Simulation summary

With DFT (r2SCAN), we obtain for Y2NiSn (space group P21/m) a unit-cell volume (Z = 2) of 193.0 Å³.
With rev-vdW-DF2, we obtain for La2AsI2 (space group P-3m1) a unit-cell volume (Z = 1) of 180.3 Å³.
Calculations on Ba1 N2 Nb1 (space group P4/nmm) with DFT (r2SCAN) yield a unit cell volume of 137.4 Å³, a number of atoms in the cell of 8 and a volume per atom of 17.17 Å³.
Calculations on In2B (space group P21/c) with DFT (r2SCAN) yield a unit cell volume (72 atoms) of 1503 Å³.
Calculations on Hf1 O6 Pb2 Ti1 (space group I4mm) with SevenNet-0 (machine-learned potential) yield a unit cell volume of 274.8 Å³ and a number of formula units Z of 2.
With DFT (PBEsol), we obtain for BaHfN2 (space group P4/nmm) a cell volume V (Z = 2) of 140.1 Å³.
Calculations on KHO (space group Cmc21) with DFT (r2SCAN) yield a unit-cell volume (12 atoms) of 163.0 Å³.
With MACE-MPA-0 (machine-learned potential), we obtain for Al4 V5 (space group I4/mmm) a unit cell volume (18 atoms) of 254.5 Å³.
With SevenNet-0 (machine-learned potential), we obtain for Ge4 In1 La4 Sn1 (space group P4/m) a unit cell volume of 266.7 Å³ and a number of atoms in the cell of 10.
Calculations on Ba1 Nb4 O12 Sr1 (space group P2/m) with DFT (r2SCAN) yield a unit cell volume of 245.0 Å³ and a number of atoms in the cell of 18.
Calculations on Ca2 Ni1 O6 Tc1 (space group P21/c) with r2SCAN+U yield a unit cell volume of 225.8 Å³, a number of formula units Z of 2 and a volume per atom of 11.29 Å³.
With DFT (PBEsol), we obtain for Rb3KH4 (space group Pm-3m) a cell volume V of 200.9 Å³, a number of atoms in the cell of 8 and a volume per atom of 25.11 Å³.
With PET-OMAD-S (machine-learned potential), we obtain for cubic Laves phase LuAl2 (space group Fd-3m) a cell volume of 451.6 Å³ and a number of formula units Z of 8.
With r2SCAN+U, we obtain for Co1 Mo1 O5 P1 (space group Pnnm) a unit cell volume of 410.6 Å³ and a number of formula units Z of 4.
With DFT (r2SCAN), we obtain for Bi1 Na1 Pt4 (space group F-43m) a unit-cell volume (24 atoms) of 440.2 Å³.
Calculations on SbTe (space group I4/mmm) with DFT (PBEsol) yield a unit-cell volume of 244.2 Å³ and a number of atoms in the cell of 8.